Calculations on Sn3TeSe8 (R-3m) with r2SCAN+rVV10 yield an elastic constant (C11) of 96.2 GPa, an elastic constant (C12) of 31.8 GPa, an elastic constant (C13) of 11.6 GPa, an elastic constant (C33) of 27.8 GPa, an elastic constant (C44) of 8.0 GPa and an elastic constant (C14) of 3.6 GPa. With r2SCAN meta-GGA, we obtain for Ti8Ga4CN3 (P-3m1) an elastic constant (C11) of 321 GPa, an elastic constant (C12) of 73.4 GPa, an elastic constant (C13) of 102 GPa, an elastic constant (C33) of 298 GPa, an elastic constant (C44) of 128 GPa and an elastic constant (C14) of 0.8 GPa.